Computed values

r2SCAN+rVV10 gives ordered Mg0.8Zn0.2O (space group No. 12) a magnetization M of 0.0 μB per atom.
r2SCAN predicts that VAlB4 (space group No. 191) has a magnetization M of 0.0 μB per atom.
r2SCAN+rVV10 predicts that ordered Cs1.5K0.5TeO3 (space group No. 147) has a magnetization M of 0.0 μB per atom.
r2SCAN predicts that HfPt3 (space group R-3m) has a magnetization M of 0.0 μB per atom.
r2SCAN+U gives LiSrCoF6 (space group No. 14) a magnetization M of 0.0 μB per atom.
r2SCAN+rVV10 gives HfNb2Te4Se2 (space group No. 156) a magnetization M of 0.2 μB per atom.
r2SCAN gives Ti6InSb (space group No. 200) a magnetization M of 0.9 μB per atom.
r2SCAN predicts that KPuO(PO4) (space group No. 15) has a magnetization M of 0.5 μB per atom.
r2SCAN+rVV10 gives Pt3P7 (space group No. 148) a magnetization M of 0.0 μB per atom.
r2SCAN gives Hf2Ag3 (space group No. 129) a magnetization M of 0.0 μB per atom.
vdW-DF3-opt2 predicts that W5Si3-type Cr5Si3 has a magnetization M of 0.0 μB per atom.
r2SCAN+rVV10 predicts that C6H16Cl4CoN2 (space group No. 15) has a magnetization M of 0.1 μB per atom.
r2SCAN+rVV10 predicts that Zn2SnO4 (space group No. 122) has a magnetization M of 0.0 μB per atom.
r2SCAN gives NdGeTaO6 (space group No. 149) (remark: 4f moments left out) a magnetization M of 0.0 μB per atom.
WC gives Er2O2S (space group P-3m1) a magnetization M of 1.2 μB per atom.
HSE06+D3 gives cubic GaSb a magnetization M of 0.0 μB per atom.
r2SCAN+U+rVV10 gives Cu(NO3)2·6H2O (space group No. 2) a magnetization M of 0.0 μB per atom.
r2SCAN gives Ba3HfO5 (space group No. 12) a magnetization M of 0.0 μB per atom.
r2SCAN predicts that Mg2CoGa3 (space group No. 194) has a magnetization M of 0.1 μB per atom.
r2SCAN+rVV10 predicts that Ba3IrO5 (space group No. 58) has a magnetization M of 0.1 μB per atom.
HSEsol predicts that Cu2ZnTiS4 (space group No. 111) has a magnetization M of 0.0 μB per atom.
r2SCAN+D4 gives ScZrTe4 (space group No. 10) a magnetization M of 0.0 μB per atom.
r2SCAN gives Al2RhO5 (space group No. 14) (remark: the magnetic order is undecided) a magnetization M of 0.1 μB per atom.
r2SCAN gives AgMn3Cr8S16 (space group No. 160) a magnetization M of 1.4 μB per atom.